DFT results

## ordered NaBeAs0.25P0.75 (I4mm, No. 107)
r²SCAN+D4 results
unit-cell volume (24 atoms): 382.4 Å³
volume per atom: 15.93 Å³

## Rb2CuF5 (P4/mmm, No. 123)
r2SCAN results
remark: not the ground state
unit cell volume (8 atoms): 146.6 Å³

## V3Mn6Zn2Cd (Cmmm, No. 65)
PBEsol results
remark: doubtful
unit cell volume: 302.0 Å³
number of formula units Z: 2
volume per atom: 12.58 Å³

## Li4Cl3Br (P4/mmm)
PBEsol results
volume of the unit cell: 142.8 Å³
number of formula units Z: 1

## Zr3O2 (P6122)
r2SCAN results
conventional cell volume: 451.5 Å³
number of atoms in the cell: 30

## SnC5Si2 (I-4, No. 82)
r2SCAN results
cell volume V: 164.3 Å³
number of formula units Z: 2
volume per atom: 10.27 Å³

## MgSrO4 (I422, No. 97)
PBEsol+D3 results
volume of the conventional unit cell: 137.4 Å³
number of atoms in the cell: 12

## FrYZnSe3 (Cmcm, No. 63)
r²SCAN+rVV10 results
volume of the unit cell (24 atoms): 728.6 Å³